First-principles data

* rhombohedral Hf<sub>3</sub>N<sub>8</sub>TiZr<sub>3</sub> [R-3m, #166]: DFT-r2SCAN width of hyperbolic range 0.00 eV, mean interband ε2 from 800 to 2500 nm 11
* monoclinic C<sub>15</sub>H<sub>15</sub>FN<sub>2</sub>OS [Cc, #9]: r2SCAN+rVV10 quadrupole coupling size (S) 29.1 MHz, highest NQR line (S) 16.1 MHz, field gradient Vzz (F) 27.1 ×10²¹ V/m², field gradient's asymmetry (F) 0.11
* Ag2NiO2 [C2/m]: DFT-r2SCAN formation energy -0.61 eV per atom
* Sr2Cu3Si5 [Ibam]: DFT-r2SCAN mean interband ε2 from 800 to 2500 nm 34
* LaPd4Al6 [P-6m2]: DFT-r2SCAN absorption of a small sphere in water (400 to 700 nm) 21 μm²/μm³, absorption of a small sphere in water (700 to 1350 nm) 4.6 μm²/μm³
* hexagonal Co<sub>4</sub>Ni<sub>3</sub>Pd [P-6m2, #187]: rSCAN net magnetic moment 1.26 μB per atom
* triclinic C<sub>15</sub>H<sub>15</sub>NO<sub>4</sub>S [P-1, #2]: r2SCAN+rVV10 mean Bader charge (C) 0.13 e, mean Bader charge (H) 0.10 e, mean Bader charge (O) -1.31 e, mean Bader charge (N) -1.32 e, mean Bader charge (S) 3.19 e
* Fm-3m Pd(100) on F-43m TiPtSn(100): r2SCAN+rVV10 with HSE06 band edges (remark: this method failed a lab check: a barrier's change between two metals on one substrate) electron barrier 0.82 eV, hole barrier 0.39 eV
* monoclinic Mo<sub>9</sub>Ta<sub>2</sub> [C2/m, #12]: vdW-DF3-opt2 density of states within about 0.4 eV of the Fermi level 0.538 states/eV per atom
* orthorhombic N<sub>4</sub>SiSnZn<sub>2</sub> [Pmn2<sub>1</sub>, #31]: DFT-r2SCAN electron Frohlich coupling 0.517, electron polaron binding 42 meV, electron polaron mass 0.25 m_e, hole Frohlich coupling 1.42, hole polaron binding 117 meV, hole polaron mass 1.9 m_e
* monoclinic AgHSe [Cc, #9]: optB88-vdW volume 19.3 Å³ per atom
* cubic N<sub>4</sub>SiTa<sub>3</sub> [Pm-3m, #221]: DFT-r2SCAN mean ε2 of the transitions between bands from 800 to 2500 nm 25.2, mean absorption of a small sphere in water from 700 to 1350 nm 2.3 μm² per μm³, mean absorption of a small sphere in water from 400 to 700 nm 15.2 μm² per μm³